Calculations on orthorhombic Ba2CaZn (Cmm2) with r2SCAN+SOC yield a volume of the conventional unit cell (8 atoms) of 343.9 Å³ and a volume per atom of 42.99 Å³. Calculations on WONF (Pnma) with r2SCAN+rVV10 yield a unit-cell volume of 205.9 Å³, a number of formula units Z of 4 and a volume per atom of 12.87 Å³. With rev-vdW-DF2, we obtain for rhombohedral ScAlO3 (R3m) a unit cell volume (hexagonal axes, Z = 3) of 157.9 Å³. Calculations on monoclinic Cs3V2O2F7 (C2/c) with PBE+U yield a volume of the unit cell of 1113 Å³, a number of atoms in the cell of 56 and a volume per atom of 19.88 Å³.